DFT results

According to r2SCAN+rVV10, Ru₂GeZn in P4/mmm has a unit cell volume (Z = 1) of 53.29 Å³.
According to r2SCAN, MgHfSb₂O₈ in Cmmm has a unit-cell volume of 280.6 Å³ and a number of formula units Z of 2.
According to r2SCAN, ScZn2 in P-62m has a volume of the unit cell of 152.8 Å³ and a number of formula units Z of 3.
According to PBEsol, ordered Rb₀.₅K₀.₅AlF₄ in Cmmm has a volume of the unit cell (24 atoms) of 322.7 Å³.
At the r2SCAN level, Sc₃Pd₂Ag in P4/mmm shows a cell volume (6 atoms) of 111.8 Å³.
According to r2SCAN+rVV10, CaCrSb in P4/nmm has a conventional cell volume (6 atoms) of 146.8 Å³ and a volume per atom of 24.46 Å³.
According to r2SCAN, Th₂TaIr₅O₂ in I4/mmm has a conventional cell volume of 343.6 Å³ and a number of atoms in the cell of 20.
According to PBEsol, NaLi₂AgCl₄ in R3m has a conventional cell volume (hexagonal axes) of 450.3 Å³ and a number of formula units Z of 3.
According to PBE, W₂MoS₉ in Cmmm has a unit-cell volume of 670.2 Å³ and a number of formula units Z of 2.
According to r2SCAN+rVV10, Ba₃GaSe₄Cl in Pnma has a cell volume V (Z = 4) of 1094 Å³.
At the r2SCAN+rVV10 level, Ba3SrCu2As2O2 in Pm shows a unit cell volume of 233.9 Å³ and a number of atoms in the cell of 10.
At the r2SCAN level, Si3C5 in P-43m shows a unit cell volume of 73.30 Å³ and a number of formula units Z of 1.
According to mBEEF, TiPt5P in P4/mmm has a conventional cell volume of 102.6 Å³, a number of formula units Z of 1 and a volume per atom of 14.65 Å³.
According to r2SCAN+rVV10, CsNpI₆ in R3̄m has a unit cell volume (hexagonal axes, 24 atoms) of 1104 Å³.
According to optB88-vdW, PbZn₃STe₃ in R3m has a volume of the unit cell (hexagonal axes, Z = 3) of 725.9 Å³.
According to LDA, hexagonal La₂O₂S has a unit-cell volume of 95.08 Å³, a number of formula units Z of 1 and a volume per atom of 19.02 Å³.